magnesium lanthanum cadmium phosphide (Mg2LaCdP3) (P63/mmc) by HSE06 => elastic constant C13 30.99 GPa, elastic constant C33 109.3 GPa, elastic constant C44 29.72 GPa, Poisson's ratio (Hill average) 0.262, longitudinal speed of sound in a polycrystal 5.442 km/s, transverse speed of sound in a polycrystal 3.091 km/s